| Compound | Space group | Method | Result |
|---|---|---|---|
| ScTiRh | P4/nmm | HISS | volume of the unit cell (6 atoms) 105.6 Å³ |
| manganese monosilicide (MnSi) | Pm-3m | PET-OMAD-S (machine-learned potential) | volume of the unit cell (Z = 1) 21.20 Å³; volume per atom 10.60 Å³ |
| MgTaCo2 | Fm-3m | r²SCAN | volume of the unit cell (Z = 4) 216.3 Å³ |
| Ag2TaNbO6 | P4/mmm | PBEsol | volume of the unit cell 123.3 Å³; number of formula units Z 1 |
| TlHo3(AsO4)4 | Pmmn | r2SCAN+rVV10 | volume of the unit cell (48 atoms) 614.4 Å³ |
| Hf3Te2 | I4/mmm | LDA | volume of the unit cell (10 atoms) 232.1 Å³ |
| Sr4RhCuZn2 | P-6m2 | r2SCAN+rVV10 | volume of the unit cell (8 atoms) 256.6 Å³ |
| InBNSb | Pmm2 | PBEsol | volume of the unit cell (Z = 1) 71.07 Å³ |
| SnGe7 | P-43m | GFN1-xTB (tight binding) | volume of the unit cell 201.4 Å³; number of formula units Z 1; volume per atom 25.18 Å³ |
| NbRu2Al | P4/mmm | MACE-MPA-0 (machine-learned potential) | volume of the unit cell 59.78 Å³; number of formula units Z 1 |
| TiAsS2 | P-3m1 | r²SCAN | volume of the unit cell 173.6 Å³; number of formula units Z 2 |
| GaInN2 | R3m | PBE+D3(BJ) | volume of the unit cell (hexagonal axes) 164.9 Å³; number of formula units Z 3 |